{"compound": "ordered NbS0.5Se1.5", "space_group": "#156", "method": "GFN1-xTB (tight binding)", "unit cell volume [Å³]": 103.1, "number of atoms in the cell": 6}
{"compound": "Rb2O", "space_group": "P-3m1", "method": "HSE06+D3", "unit cell volume (3 atoms) [Å³]": 78.30}
{"compound": "wurtzite InAs", "method": "DFT-PBE", "unit cell volume (Z = 2) [Å³]": 118.4}
{"compound": "Li2BaSiO4", "space_group": "#185", "method": "DFT-r2SCAN", "unit cell volume [Å³]": 601.4, "number of formula units Z": 6}
{"compound": "PtNiGe2", "space_group": "#31", "method": "PET-OMat-S (machine-learned potential)", "unit cell volume (Z = 2) [Å³]": 123.7}
{"compound": "YCuO3", "space_group": "P63/mmc", "method": "DFT-r2SCAN", "unit cell volume [Å³]": 122.1, "number of formula units Z": 2}
{"compound": "AgNS2", "space_group": "Imm2", "method": "r2SCAN+D3(BJ)", "unit cell volume (8 atoms) [Å³]": 141.7, "volume per atom [Å³]": 17.72}
{"compound": "ZrBiSe", "space_group": "#12", "method": "PET-OMAD-S (machine-learned potential)", "unit cell volume (12 atoms) [Å³]": 289.1, "volume per atom [Å³]": 24.09}
{"compound": "NbAs3O8", "space_group": "#7", "method": "DFT-r2SCAN", "unit cell volume [Å³]": 292.1, "number of formula units Z": 2}
{"compound": "SrNiSn2Ge", "space_group": "#107", "method": "HISS", "unit cell volume [Å³]": 221.5, "number of atoms in the cell": 10}
{"compound": "SrCuNiP2", "space_group": "I-4m2", "method": "DFT-r2SCAN", "unit cell volume [Å³]": 158.3, "number of formula units Z": 2}
{"compound": "NiAgBr6", "space_group": "#12", "method": "r2SCAN+D3(BJ)", "unit cell volume (Z = 2) [Å³]": 441.6, "volume per atom [Å³]": 27.60}
{"compound": "Pb2CdBeS4", "space_group": "#156", "method": "DFT-r2SCAN", "unit cell volume [Å³]": 209.4, "number of formula units Z": 1}
{"compound": "Ge4S3Te", "space_group": "R3m", "method": "vdW-DF3-opt1", "unit cell volume (hexagonal axes) [Å³]": 584.6, "number of atoms in the cell": 24, "volume per atom [Å³]": 24.36}
{"compound": "Li2O", "space_group": "#136", "method": "DFT (LDA)", "unit cell volume [Å³]": 53.14, "number of atoms in the cell": 6}
{"compound": "Ge4SSeTe2", "space_group": "#12", "method": "DFT-PBE", "unit cell volume [Å³]": 387.1, "number of formula units Z": 2}